First-principles data

At the r2SCAN level, BeMgH$_4$ (Pnma) shows a K$_0$ of 24 GPa.
At the r²SCAN+rVV10 with HSE06 band edges level, Ho on Ba's site in Ba2TiS4 (Pnma) (site 4c at 0.02 0.25 0.17) (remark: further charges may be stable) shows a no-phonon line energy for hole trapping by the defect in charge state 0 of 2.48 eV, an E$_{rel}$ (h⁺ capture at q = 0) of 0.49 eV, an average phonon energy for hole capture in charge state 0 of 31 meV, a lower limit of the Huang-Rhys parameter for hole capture at q = 0 of 15.8, a classical activation barrier to radiationless hole capture at a centre of charge 0 of 2.00 eV and a PL peak position for radiative hole capture by the 0 charge state of 1.98 eV.